[r2SCAN+rVV10] La6Rh2IrTe3 (C2/m): density of states at the Fermi level with spin-orbit coupling = 0.62 per eV per atom
[r2SCAN] Ba3Ag2Sn9 (Immm): density of states at the Fermi level with spin-orbit coupling = 0.24 per eV per atom
[r2SCAN] Sc3GeTe2 (Fddd): density of states at the Fermi level with spin-orbit coupling = 0.43 per eV per atom
[r2SCAN] NbWMo (P3m1): density of states at the Fermi level with spin-orbit coupling = 0.45 per eV per atom